| formula | symmetry | method | calculated smallest direct gap [eV] | calculated SOC-corrected band gap [eV] | calculated lowest direct bandgap including spin-orbit interaction [eV] |
|---|---|---|---|---|---|
| rhombohedral octalithium stannate (Li8SnO6) | R-3 | HSE06 | 5.95 | 5.92 | 5.95 |